DFT results

crystal & space group & theory & result \\
\hline
Ba2Nb3VO12 & P1 & DFT-r2SCAN & unit cell volume (Z = 1) 245.3 Å³; volume per atom 13.63 Å³ \\
VNbO₅ & P4/nmm, No. 129 & rVV10 & unit cell volume (Z = 2) 189.2 Å³; volume per atom 13.52 Å³ \\
LuGaO₃ & P6₃cm, No. 185 & DFT-r2SCAN & unit cell volume (Z = 6) 354.0 Å³ \\
B₅N₄P & Imm2, No. 44 & PET-MAD-S 1.6 (machine-learned potential) & unit cell volume 138.3 Å³; number of formula units Z 2 \\
Rh₆PbAs₄ & P-6m2, No. 187 & DFT-r2SCAN & unit cell volume (Z = 1) 173.2 Å³ \\
Pa₂Mo₂O₁₁ & Pmm2, No. 25 & DFT-r2SCAN & unit cell volume (15 atoms) 357.3 Å³; volume per atom 23.82 Å³ \\
MgHg₃Te₄ & P-43m, No. 215 & DFT-r2SCAN & unit cell volume 280.5 Å³; number of formula units Z 1; volume per atom 35.06 Å³ \\
Sc₂ZrS₄ & Cmmm, No. 65 & DFT-r2SCAN & unit cell volume 277.8 Å³; number of atoms in the cell 14 \\
beta-quartz SiO₂ & - & PBE+D3 & unit cell volume 124.6 Å³; number of atoms in the cell 9 \\
ZrSnSe4 & P-1 & HSE06+D3(BJ) & unit cell volume 148.9 Å³; number of formula units Z 1 \\
Hg₂SeTe & P3m1, No. 156 & RPBE & unit cell volume (4 atoms) 141.4 Å³ \\
La2PtAg3 & Pmm2 & DFT-PBEsol & unit cell volume (Z = 1) 138.9 Å³ \\
orthorhombic perovskite YGaO₃ & - & DFT-PBEsol & unit cell volume 218.8 Å³; number of atoms in the cell 20 \\
Mg₃ZnSi₂O₈ & R-3m, No. 166 & DFT-r2SCAN & unit cell volume (hexagonal axes) 396.1 Å³; number of formula units Z 3 \\
Ba4SrAl6 & P-6m2 & DFT-r2SCAN & unit cell volume 350.7 Å³; number of atoms in the cell 11 \\
Zr₃Cu₂Al₇ & R-3m, No. 166 & DFT-r2SCAN & unit cell volume (hexagonal axes, Z = 3) 590.0 Å³; volume per atom 16.39 Å³ \\